Simulation summary

With r²SCAN, we obtain for Cu3 S4 Si1 (Pmn2$_1$) an elastic constant (C11) of 130 GPa, an elastic constant (C12) of 71.5 GPa, an elastic constant (C13) of 52.9 GPa, an elastic constant (C22) of 131 GPa, an elastic constant (C23) of 55.6 GPa and an elastic constant (C33) of 181 GPa. With r²SCAN, we obtain for Mg11 Ni1 Sr1 (C2/m) an elastic constant (C46) of 1.5 GPa. With r2SCAN+rVV10, we obtain for Ag1 La1 Se3 Sn1 (P2$_1$/m) an elastic constant (C44) of 15.7 GPa, an elastic constant (C55) of 14.4 GPa, an elastic constant (C66) of 43.1 GPa, an elastic constant (C15) of -10.5 GPa, an elastic constant (C25) of -4.2 GPa and an elastic constant (C35) of -17.0 GPa. With r²SCAN, we obtain for Ta3Te4 (C2/m) an elastic constant (C44) of 57.9 GPa, an elastic constant (C55) of 37.5 GPa, an elastic constant (C66) of 50.8 GPa, an elastic constant (C15) of -4.4 GPa, an elastic constant (C25) of 20.0 GPa and an elastic constant (C35) of 13.5 GPa. With r²SCAN, we obtain for Bi1 Mg2 Rh1 (P4/mmm) an elastic constant (C11) of 145 GPa, an elastic constant (C12) of 42.5 GPa, an elastic constant (C13) of 50.7 GPa, an elastic constant (C33) of 53.7 GPa, an elastic constant (C44) of 7.9 GPa and an elastic constant (C66) of 29.5 GPa. With r2SCAN+rVV10, we obtain for C$_{10}$H$_{12}$O$_4$S (P2$_1$) an elastic constant (C11) of 25.4 GPa, an elastic constant (C12) of 7.0 GPa, an elastic constant (C13) of 7.3 GPa, an elastic constant (C22) of 16.3 GPa, an elastic constant (C23) of 9.8 GPa and an elastic constant (C33) of 17.9 GPa. Calculations on As1 La6 P2 Sb3 (C2/m) with r2SCAN+rVV10 yield an elastic constant (C11) of 147 GPa, an elastic constant (C12) of 24.6 GPa, an elastic constant (C13) of 26.4 GPa, an elastic constant (C22) of 112 GPa, an elastic constant (C23) of 58.5 GPa and an elastic constant (C33) of 112 GPa. Calculations on TbCoC (P42/mmc) with r²SCAN yield an elastic constant (C11) of 335 GPa, an elastic constant (C12) of 41.2 GPa, an elastic constant (C13) of 69.0 GPa, an elastic constant (C33) of 219 GPa, an elastic constant (C44) of 50.5 GPa and an elastic constant (C66) of 35.5 GPa. With r2SCAN+rVV10, we obtain for As1 Te3 Ti3 (P6$_3$/m) an elastic constant (C11) of 86.9 GPa, an elastic constant (C12) of 35.3 GPa, an elastic constant (C13) of 29.1 GPa, an elastic constant (C33) of 113 GPa and an elastic constant (C44) of 48.8 GPa. With r²SCAN, we obtain for Ag1 Hf1 Ti1 (P4/nmm) an elastic constant (C11) of 164 GPa, an elastic constant (C12) of 109 GPa, an elastic constant (C13) of 82.7 GPa, an elastic constant (C33) of 195 GPa, an elastic constant (C44) of 59.1 GPa and an elastic constant (C66) of 83.6 GPa. With r²SCAN, we obtain for Ca2NiPt3Si4 (P-4m2) an elastic constant (C11) of 196 GPa, an elastic constant (C12) of 76.2 GPa, an elastic constant (C13) of 118 GPa, an elastic constant (C33) of 205 GPa, an elastic constant (C44) of 60.1 GPa and an elastic constant (C66) of 24.8 GPa. In experiments on Bi4Ge3O12 (I-43d), the C11 is 115.8 GPa (single crystal, 298 K), the C12 is 27 GPa (single crystal, 298 K) and the C44 is 43.6 GPa (single crystal, 298 K). Calculations on eulytite-type Bi$_4$Ge$_3$O$_{12}$ with r²SCAN yield an elastic constant (C11) of 121 GPa, an elastic constant (C12) of 25.9 GPa and an elastic constant (C44) of 44.0 GPa.